Task: estimate the DFT-r2SCAN result for NaS2V [R3m].
Answer: unit cell volume (hexagonal axes, 12 atoms) 218.6 Å³ and volume per atom 18.22 Å³

Task: estimate the SevenNet-l3i5 (machine-learned potential) result for bilayer iridate Ir2O7Sr3 [Ccce].
Answer: unit cell volume 656.9 Å³ and number of formula units Z 4

Q: What does r2SCAN+rVV10 give for CuGeOS [P4/nmm]?
A: The unit cell volume is 141.8 Å³, the number of atoms in the cell is 8 and the volume per atom is 17.72 Å³.

Q: What does r2SCAN+rVV10 give for KTl2Fe3O6 [P21]?
A: The unit cell volume (24 atoms) is 409.4 Å³ and the volume per atom is 17.06 Å³.

Task: estimate the DFT-r2SCAN result for BaCuInS3 [Cmcm].
Answer: unit cell volume (24 atoms) 533.3 Å³ and volume per atom 22.22 Å³

Task: estimate the DFT-PBEsol result for rutile SnO2 [P42/mnm].
Answer: unit cell volume (Z = 2) 73.13 Å³

Q: What does HSE03 give for B6Lu2Mg [P6/mmm]?
A: The unit cell volume is 96.52 Å³, the number of formula units Z is 1 and the volume per atom is 10.72 Å³.

Q: What does SevenNet-0 (machine-learned potential) give for CaCu2Se2 [P-3m1]?
A: The unit cell volume is 99.70 Å³, the number of formula units Z is 1 and the volume per atom is 19.94 Å³.

Q: What does r2SCAN+rVV10 give for CuNa2Rb3Sb2 [R-3m]?
A: The unit cell volume (hexagonal axes) is 778.3 Å³, the number of atoms in the cell is 24 and the volume per atom is 32.43 Å³.

Task: estimate the HISS result for ordered Cs0.5Na0.5MgSb0.75As0.25 [I4mm].
Answer: unit cell volume 794.6 Å³ and number of atoms in the cell 24

Task: estimate the DFT-HSE06 result for Sn2SSe [Cm] (remark: doubtful: the cell's symmetry or starting geometry may have kept it from a lower structure).
Answer: unit cell volume 208.8 Å³ and number of atoms in the cell 8

Q: What does r2SCAN+rVV10 give for Co2InNi2U [P-4m2]?
A: The unit cell volume is 163.4 Å³, the number of atoms in the cell is 12 and the volume per atom is 13.61 Å³.